Computed values

r²SCAN predicts that BaNiSi (space group Cmce) has an absorptive part of the interband relative permittivity at 3 eV of 6.5 and an absorptive part of the interband relative permittivity at 5 eV of 6.4.
RPA@r2SCAN gives AgNiTi (space group I4mm) a ΔH_f of -0.15 eV per atom.
r²SCAN gives GeMg2Sc (space group P4/mmm) a bulk resistivity times mean free path along the axis where the product is largest of 17.6 ×10⁻¹⁶ Ω m².
HSE06 gives TiMo2GaC2 (space group P63/mmc) (on the lattice of TiMo2AlC2) a density of states within about 0.4 eV of the Fermi energy of 0.328 states/eV per atom.